Computed values

Task: estimate the r2SCAN result for the 119Sn Mössbauer spectrum of LaPdSn5 [P4/mmm].
Answer: mean isomer shift against CaSnO3 or SnO2 2.45 mm/s